Computed values

MgO
functional: the RPA on a surface (on PBE's orbitals, with r2SCAN's relaxation)
RPA surface energy: 1.08 J/m2